Calculations on Zr4SiC2P (P-6m2, No. 187) with PBEsol yield a conventional cell volume of 124.7 Å³ and a number of atoms in the cell of 8. With PBEsol, we obtain for Pd4ZrCa3 (P4/mmm, No. 123) a unit cell volume of 163.1 Å³, a number of formula units Z of 1 and a volume per atom of 20.39 Å³. With r2SCAN+D4, we obtain for face-centered cubic Al a volume of the unit cell (4 atoms) of 62.96 Å³. With r2SCAN+U, we obtain for quadruple perovskite Fe4Cu3GdO12 a cell volume V of 401.6 Å³ and a number of atoms in the cell of 40.